Calculated properties

According to r2SCAN meta-GGA, Ca₂LaGaS₅ [Cmc2₁, No. 36] has a density ρ of 3.66 g/cm^3, a formation energy with respect to competing phases of 51 meV per atom and a cohesive energy (E_coh) of 4.84 eV atom⁻¹.
At the DFT-LDA level, scandium oxysulphide (Sc₂O₂S) [P3̄m1, No. 164] shows a hole effective mass (harmonic mean over directions) of 0.682 m0.
At the r2SCAN+rVV10 level, LiAlSi(110) grown on ZnTe(110) shows a work of interfacial separation of 1.36 J/m², a minimum atom–atom distance between film and substrate of 2.42 angstrom and a dipole potential step across the interface of -0.41 eV.
At the r2SCAN meta-GGA level, MgNiAl [Imma, No. 74] shows a V_zz(Mg) of -0.56 ×10²¹ V/m², a η of the EFG at Mg of 0.19, an absolute value of the nuclear quadrupole coupling constant of magnesium of 2.67 MHz, a highest pure quadrupole resonance frequency of magnesium of 0.797 MHz, a V_zz(Ni) of -3.65 ×10²¹ V/m² and a η of the EFG at Ni of 0.26.
According to r2SCAN meta-GGA, the (111) surface of VFeSb [F-43m] (ending in Sb over Fe and, on the other side, ending in V over Fe) has a γ_avg of 1.58 J/m² and a mean surface stress (f_xx + f_yy)/2 (tension positive) of -0.7 N/m.
At the r2SCAN+rVV10 level, Ir₃Ge₇(110) grown on InGaAs₂(112) [zincblende (110)], fit 3 shows a minimum atom–atom distance between film and substrate of 2.41 angstrom and a dipole potential step across the interface of 0.310 eV.
At the r2SCAN meta-GGA level, CaBeO₂ [I4̄2d, No. 122] shows a density ρ of 3.33 g/cm^3, a formation energy with respect to competing phases of 187 meV per atom and a cohesive energy (E_coh) of 5.80 eV atom⁻¹.
At the Boltzmann equation in r2SCAN+rVV10 level, Mg3HgS4 [P-43m] shows a fractional contribution of intermode tunnelling to κ_ph at T = 300 K from the phonon Boltzmann equation in r2SCAN of 4.02 %, a max/min LTC anisotropy at 300 K (DFT-r2SCAN + BTE) of 1.00, a 300 K lattice thermal conductivity (LTC) in the lowest-κ direction from r2SCAN Boltzmann transport calculations of 5.15 W/(m·K), an average phonon linewidth-to-frequency ratio at 300 K from the Boltzmann transport equation with r2SCAN of 1.68 % and an isotropic average of the lattice thermal conductivity tensor at 300 K (Boltzmann transport, r2SCAN meta-GGA) of 5.15 W/(m·K).
According to r2SCAN meta-GGA, Zr3Nb2Ge3 [P63/mcm] has an E_f of -0.80 eV atom⁻¹.
According to r2SCAN+U, Ca4MnFe3O10 [P21/c] has an energy above the convex hull of 3 meV per atom and a density ρ of 4.04 g/cm^3.
At the r2SCAN with HSE06 band edges level, a substitutional N impurity at the O site in strontium orthogermanate (Sr₂GeO₄) [Pna2₁, No. 33] (site 4a at 0.25 0.51 0.36) shows an E_ZPL (electron capture, initial charge 0) of 2.87 eV, a Franck–Condon shift for electron capture at charge 0 of 1.11 eV, an avg. phonon energy (e⁻ capture at q = 0) of 52 meV, a lower-bound estimate of the Huang–Rhys parameter S for electron trapping in charge state 0 of 21.2, a classical barrier height E_b for radiationless electron capture at defect charge 0 of 0.70 eV and an emission maximum assuming radiative electron capture by a center of charge 0 of 1.76 eV.
According to r2SCAN+U, GaCrCl₂F [P4/mmm, No. 123] has an average Bader volume of Ga of 23.5 Å^3, an average Bader volume of Cr of 10.7 Å^3, an average Bader volume of Cl of 27.0 Å^3 and an average Bader volume of F of 14.1 Å^3.
According to MACE-MPA-0 (machine-learned potential), Nb₂MnIn [P4/mmm, No. 123] has an E_f of -0.01 eV atom⁻¹.
According to r2SCAN meta-GGA, magnesium tin nitride (MgSnN₂) [I4₁/amd, No. 141] (remark: without LO-TO splitting) has a highest phonon wavenumber at q = 0 (without LO–TO splitting) of 603 cm-1.
At the DFT (PBEsol) level, the neutral Mn self-interstitial in Mn₃WO₆ [R3̄, No. 148] (40-atom cell, from the pure elements) (remark: not the ground state; doubtful: the cell isn't fully relaxed) shows a ΔE_f of 2.74 eV.
At the HSE06 with spin–orbit coupling level, p-type carriers in Ga₂TeSe₂ [Cc, No. 9] shows a thermopower at 900 K for a doping level of 1e+18 cm⁻³ of 638 uV/K, a thermopower at 900 K for a doping level of 1e+19 cm⁻³ of 441 uV/K, a thermopower at 900 K for a doping level of 1e+20 cm⁻³ of 253 uV/K and a thermopower at 900 K for a doping level of 1e+21 cm⁻³ of 108 uV/K.